PBEsol gives Co6ZrNiGe5 in P-6m2 a cell volume (13 atoms) of 163.6 Å³ and a volume per atom of 12.59 Å³.

PBEsol gives CaMgCo3O8 in Cm a cell volume (Z = 2) of 267.1 Å³ and a volume per atom of 10.27 Å³.

r²SCAN gives LuPdGa2 in Cmcm a cell volume of 282.1 Å³ and a number of atoms in the cell of 16.

r²SCAN gives Sr5SnNb36O96 in C2 a cell volume (276 atoms) of 3582 Å³.

SevenNet-0 (machine-learned potential) gives TiVO4 in C2221 a cell volume of 279.4 Å³ and a number of formula units Z of 4.

WC predicts that LuInGa2N4 in P3m1 has a cell volume (8 atoms) of 110.7 Å³.

PET-OMat-S (machine-learned potential) gives MgCrN2 in P63/mmc a cell volume (Z = 2) of 68.98 Å³ and a volume per atom of 8.623 Å³.

r²SCAN gives MoTcN10Cl5 in Pm a cell volume (17 atoms) of 346.0 Å³.

PBE predicts that TaNbMo2 in Fm-3m has a cell volume of 268.7 Å³ and a number of formula units Z of 4.

PBE predicts that Si3GeO8 in Immm has a cell volume of 203.0 Å³ and a number of formula units Z of 2.

r²SCAN predicts that YGeSbTe4 in Pnma has a cell volume (28 atoms) of 972.7 Å³.

HSE06 predicts that W2TaSi2C5 in P3m1 has a cell volume (10 atoms) of 119.9 Å³.

r²SCAN predicts that BaYb2Mo4O16 in C2/c has a cell volume of 1250 Å³ and a number of atoms in the cell of 92.

PET-MAD-S 1.6 (machine-learned potential) gives Nb5VN3 in Cm a cell volume (Z = 2) of 233.9 Å³.

r²SCAN predicts that Ba in Fm-3m has a cell volume of 268.3 Å³ and a number of atoms in the cell of 4.

MACE-MPA-0 (machine-learned potential) gives Ba2SbNbO6 in P4/mmm a cell volume of 155.4 Å³ and a number of formula units Z of 1.

r²SCAN predicts that MgAuGa5 in P4/mmm has a cell volume of 130.1 Å³, a number of atoms in the cell of 7 and a volume per atom of 18.58 Å³.

PBEsol gives ScAlN2 in P-6m2 a cell volume of 46.39 Å³, a number of formula units Z of 1 and a volume per atom of 11.60 Å³.

r2SCANh predicts that Pd3P2S8 in P-3m1 has a cell volume of 315.0 Å³ and a number of atoms in the cell of 13.

HSE06 gives Cu2AlBS4 in C2 a cell volume of 261.3 Å³ and a number of formula units Z of 2.

r²SCAN predicts that LiYTe2 in P-3m1 has a cell volume of 115.4 Å³, a number of atoms in the cell of 4 and a volume per atom of 28.86 Å³.

MACE-MPA-0 (machine-learned potential) predicts that Na2NiCuAs2 in P-6m2 has a cell volume (Z = 1) of 125.0 Å³.

PBEsol gives Heusler MnCo2Si a cell volume (16 atoms) of 171.9 Å³ and a volume per atom of 10.74 Å³.

r²SCAN gives Sc3B3N in P-3m1 a cell volume (Z = 2) of 161.0 Å³.

PBEsol predicts that Li4Au2CdSn in R3m has a cell volume (hexagonal axes, Z = 3) of 396.7 Å³.

AM05 gives Au6TaNbS8 in P-4m2 a cell volume of 404.4 Å³ and a number of formula units Z of 1.

PBEsol gives Ag6SO6 in R-3 a cell volume (hexagonal axes) of 501.5 Å³ and a number of atoms in the cell of 39.

PBE gives huntite-type ErFe3(BO3)4 in R32 a cell volume (hexagonal axes) of 610.2 Å³, a number of atoms in the cell of 60 and a volume per atom of 10.17 Å³.

CHGNet 0.3.0 (machine-learned potential) gives Fe3CoNi2 in Pmmm a cell volume of 67.43 Å³ and a number of formula units Z of 1.

rev-vdW-DF2 predicts that K2TaSBr5 in I4mm has a cell volume (Z = 2) of 549.8 Å³ and a volume per atom of 30.55 Å³.

rev-vdW-DF2 predicts that ScBr2 in Fm-3m has a cell volume (12 atoms) of 308.0 Å³.

MACE-MPA-0 (machine-learned potential) gives CaPdOS in Pmmm a cell volume of 70.02 Å³ and a number of atoms in the cell of 4.